First-principles data

Au3 Cu3 In2 in Amm2, #38 was studied in DFT-PBE, where its cell volume (16 atoms) equals 274.2 Å³.

Mn2 Na3 P3 in P-1, #2 was studied in DFT-r2SCAN, where its unit-cell volume equals 1251 Å³ and its number of atoms in the cell equals 64.

Within r2SCAN+rVV10, gallium monobromide (GaBr) in Pnma, #62 is found to have a unit cell volume (Z = 4) of 211.9 Å³.

Within DFT-r2SCAN, K8 Nb5 O24 Os3 in I4/mmm, #139 is found to have a cell volume V of 990.4 Å³, a number of formula units Z of 2 and a volume per atom of 12.38 Å³.